Calculated properties

PdK2O3 (space group P63/mcm) by r2SCAN -> CBM effective mass 3.00 mₑ
ordered CdSe0.25S0.75 (space group P-43m), temperature: 300, grain: 50 by Boltzmann equation in r²SCAN -> mean κ_lat at T = 300 K obtained by solving the phonon Boltzmann equation with r2SCAN force constants 8.83 W/m·K, lowest principal lattice thermal conductivity at 300 K from the phonon Boltzmann equation with r2SCAN force constants 8.83 W/m·K, max/min LTC anisotropy at 300 K (DFT-r2SCAN + BTE) 1.00, mean relative spectral width of the phonon modes at 300 K from Boltzmann transport theory at the r²SCAN level 1.67 %, off-diagonal share of the lattice thermal conductivity at 300 K from r2SCAN Boltzmann transport 1.96 %, direction-averaged κL (r2SCAN, 300 K, 50 nm grains) 2.8 W/m·K
ZrY3O (space group Pm-3m) by r2SCAN -> bulk modulus K 71 GPa
half-Heusler SnRhTa, conduction electrons by HSE06 + spin-orbit coupling -> highest power factor normalised by the relaxation time at 300 K 7.6 ×10¹⁰ W/(m K² s), highest power factor normalised by the relaxation time at 600 K 21 ×10¹⁰ W/(m K² s), highest power factor normalised by the relaxation time at 900 K 48 ×10¹⁰ W/(m K² s)
Co2MnCrZr2 (space group Cmcm) by PET-OMat-S (machine-learned potential) -> ΔEf -0.24 eV atom⁻¹
C20H14CuN10O14S4 (space group P-1) by r²SCAN+rVV10 -> effective mass of holes at 12° to the b-axis 4.7 mₑ, m* of holes at 12° from the normal to (100) 15 mₑ, effective hole mass along a direction tilted 4° from the normal to the a–b plane 32 mₑ
AlCuIrRu (110) surface (space group P4mm), 4.0 Å thick film by r²SCAN+D3(BJ) -> theoretical electronic band gap 0.00 eV
InCaSr2N (space group P4/mmm) by r²SCAN+rVV10 (remark: metallic, and in good metals electrons carry most of the heat) -> electronic part of the thermal conductivity (WF law, r2SCAN, 300 K) 9.9 W/m·K, Pugh's ductility index (B/G) 1.43, vl 4.59 km s⁻¹, transverse wave speed cT 2.76 km s⁻¹, average speed of sound 3.06 km s⁻¹, T_Debye 302 K, minimum lattice thermal conductivity 0.62 W/m·K
CaSr2Ba3S6 (space group C2/m) by r²SCAN+rVV10 and r²SCAN -> Fröhlich coupling constant α for holes 2.55, stabilisation energy of the hole polaron 91 meV, h⁺ polaron eff. mass 1.4 mₑ, average energy of the polar longitudinal-optic modes 35 meV
Ni3Fe2SbP6O24 (space group R3) by r²SCAN+U -> NN P–O separation 1.48 Å, NN Sb–O separation 1.92 Å, NN Ni–O separation 1.94 Å, NN Fe–O separation 1.97 Å
IrV11 (space group C2/m), neutral vacancy on the vanadium sublattice (site 2 of 5), supercell of 24 atoms by HISS+SOC -> average DOS within approximately ±0.4 eV of the Fermi level 0.837 states/eV per atom
WBeN2 (space group R3m) by r2SCAN -> bulk modulus K 307 GPa